Calculated properties

Within MS2, 211 MAX phase AlTa2C is found to have a cell volume V (8 atoms) of 112.8 Å³.
Within r²SCAN+U, KCdCrF6 (space group P-31c) is found to have a cell volume V of 296.1 Å³ and a number of atoms in the cell of 18.
hexagonal Zn11LuLa11GeSi12 (space group P-6m2, #187) was studied in r²SCAN, where its cell volume V equals 799.6 Å³ and its number of atoms in the cell equals 36.
Within r²SCAN, tetragonal Ru3TaGe2 (space group P4/mmm, #123) is found to have a cell volume V of 85.66 Å³ and a number of atoms in the cell of 6.
Within PBEsol, GaAl5N6 (space group P3m1) is found to have a cell volume V (Z = 1) of 127.6 Å³ and a volume per atom of 10.63 Å³.
Within r²SCAN, TiW2Re (space group F-43m) is found to have a cell volume V of 246.7 Å³ and a number of formula units Z of 4.
monoclinic LiN2HO6 (space group C2/c, #15) was studied in r²SCAN, where its cell volume V equals 435.6 Å³, its number of formula units Z equals 4 and its volume per atom equals 10.89 Å³.
MgZn4S3Se2 (space group R3m) was studied in vdW-DF-cx, where its cell volume V (hexagonal axes, 30 atoms) equals 661.8 Å³.
MnP-type PdGe (space group Pnma, #62) was studied in PBEsol, where its cell volume V (8 atoms) equals 126.6 Å³.
Within PBE, MnP-type NiSi (space group Pnma) is found to have a cell volume V of 97.76 Å³ and a number of atoms in the cell of 8.
Within r²SCAN, monoclinic Yb2O6S (space group C2/c, #15) is found to have a cell volume V (36 atoms) of 407.9 Å³.
Within r²SCAN, hexagonal Laves phase Os2Y is found to have a cell volume V (12 atoms) of 214.6 Å³ and a volume per atom of 17.88 Å³.
Within PBEsol, rhombohedral Pt3Co3Fe2 (space group R-3m, #166) is found to have a cell volume V (hexagonal axes) of 303.6 Å³, a number of atoms in the cell of 24 and a volume per atom of 12.65 Å³.
Within HSE12s, tetragonal CaLi2OS (space group P4/mmm, #123) is found to have a cell volume V (Z = 1) of 71.85 Å³ and a volume per atom of 14.37 Å³.
Sr3MgN (space group Pm-3m) was studied in PBEsol, where its cell volume V equals 148.3 Å³, its number of formula units Z equals 1 and its volume per atom equals 29.66 Å³.
Within LDA, tetragonal CdLi (space group P4/mmm, #123) is found to have a cell volume V (2 atoms) of 32.56 Å³.